DFT results

| formula | space group | case | theory | E_f [eV atom⁻¹] |
|---|---|---|---|---|
| BaO5Os | Cm, #8 | non-spin-polarized | r2SCAN+rVV10 | -1.71 |
| LiLuSe2 | R-3m, #166 | - | r2SCAN+rVV10 | -1.91 |
| BaHfO8V2 | P-3m1, #164 | - | r²SCAN | -3.10 |
| CsAu5Te3 | P21/m | - | r2SCAN+rVV10 | -0.21 |